Calculated properties

Calculations on FeSb2 in I4/mcm, #140 with r2SCAN+rVV10 yield a unit cell volume (12 atoms) of 242.8 Å³.
With r²SCAN, we obtain for Cs2NaMoF6 in Fm-3m, #225 a unit cell volume of 689.2 Å³ and a number of atoms in the cell of 40.
With GGA-PBEsol, we obtain for rock-salt CsCl in Fm-3m a unit cell volume of 326.8 Å³ and a number of formula units Z of 4.
Calculations on SiCl3 in R-3 with r2SCAN+D3(BJ) yield a unit cell volume (hexagonal axes) of 678.7 Å³ and a number of formula units Z of 6.
Calculations on Cd2SeS in P-4m2, #115 with PET-MAD-S 1.6+D3(BJ) (machine-learned potential) yield a unit cell volume of 106.5 Å³, a number of atoms in the cell of 4 and a volume per atom of 26.61 Å³.
Calculations on YAlN2 in P4/mmm with AM05 yield a unit cell volume of 47.87 Å³, a number of atoms in the cell of 4 and a volume per atom of 11.97 Å³.
Calculations on wurtzite GaN in P63mc with GFN1-xTB (tight binding) yield a unit cell volume of 51.84 Å³ and a number of atoms in the cell of 4.
With GGA-PBE, we obtain for Mo2C in Pbcn a unit cell volume of 150.2 Å³, a number of formula units Z of 4 and a volume per atom of 12.52 Å³.
With r²SCAN, we obtain for Gd3Co7Ir2B6 in Cmmm, #65 a unit cell volume of 413.3 Å³ and a number of formula units Z of 2.
With LDA, we obtain for MnOsSe2 in P-4m2, #115 a unit cell volume (4 atoms) of 75.41 Å³ and a volume per atom of 18.85 Å³.
Calculations on ZrIBr2 in C2/m, #12 with HSEsol yield a unit cell volume (16 atoms) of 534.2 Å³ and a volume per atom of 33.39 Å³.
Calculations on MgSr in Pm-3m, #221 with GGA-PBEsol yield a unit cell volume of 70.38 Å³ and a number of formula units Z of 1.
With rSCAN, we obtain for Na2O in Fm-3m a unit cell volume (Z = 4) of 166.7 Å³.
With r²SCAN, we obtain for HfZr2C3 in Immm, #71 a unit cell volume (Z = 2) of 154.6 Å³.
With optB86b-vdW, we obtain for BiPd4Te7 in P3m1, #156 a unit cell volume (Z = 1) of 299.9 Å³.
With HSE06, we obtain for Cu3VSe2Te2 in I-4m2, #119 a unit cell volume (32 atoms) of 786.3 Å³ and a volume per atom of 24.57 Å³.
With r²SCAN, we obtain for CdHg2ZnTeS3 in Amm2 a unit cell volume of 421.7 Å³ and a number of formula units Z of 2.
Calculations on InGaN2 in Pmc21 with r²SCAN yield a unit cell volume of 106.7 Å³ and a number of formula units Z of 2.
With BEEF-vdW, we obtain for V3BC3 in Imm2, #44 a unit cell volume (Z = 2) of 112.5 Å³.
Calculations on PtSi2As4 in C2/m with r2SCAN+rVV10 yield a unit cell volume (28 atoms) of 601.7 Å³.
With BLYP, we obtain for InF3 in Pm-3m, #221 a unit cell volume of 75.31 Å³ and a number of formula units Z of 1.
Calculations on TaNbSb2 in I4/mmm, #139 with r2SCAN+rVV10 yield a unit cell volume of 362.7 Å³ and a number of atoms in the cell of 16.
With GGA-PBEsol, we obtain for Ga3P2As in Cmc21 a unit cell volume of 501.3 Å³, a number of formula units Z of 4 and a volume per atom of 20.89 Å³.
Calculations on RbMgCrF6 in P312 with GGA-PBEsol yield a unit cell volume of 143.8 Å³ and a number of atoms in the cell of 9.
Calculations on TiTaCr in P3m1, #156 with r²SCAN yield a unit cell volume (Z = 1) of 48.45 Å³.
Calculations on In3BN3P in P3m1 with N12 yield a unit cell volume (Z = 1) of 116.3 Å³.
With r²SCAN, we obtain for CsCuTlBi in R3m a unit cell volume (hexagonal axes) of 421.2 Å³ and a number of formula units Z of 3.
Calculations on Li3Ga4 in P-4m2, #115 with r²SCAN yield a unit cell volume of 111.6 Å³ and a number of formula units Z of 1.
Calculations on Ag2HfSe2S in Cmc21, #36 with r2SCAN+rVV10 yield a unit cell volume (24 atoms) of 592.3 Å³.
Calculations on zinc-blende AlP with r²SCAN yield a unit cell volume of 164.2 Å³, a number of formula units Z of 4 and a volume per atom of 20.52 Å³.
With SevenNet-0 (machine-learned potential), we obtain for HfFe5 in Cmmm, #65 (remark: doubtful: it relaxed to a cell whose proportions differ from the given one's by over 8%) a unit cell volume (12 atoms) of 154.6 Å³ and a volume per atom of 12.88 Å³.
With r2SCAN+rVV10, we obtain for CaLaPTe in R3m a unit cell volume (hexagonal axes) of 357.0 Å³ and a number of atoms in the cell of 12.